Calculated properties

According to r2SCAN, NbBi in I$\bar{4}$, No. 82 has a cell volume per atom of 26.3 Å^3/atom.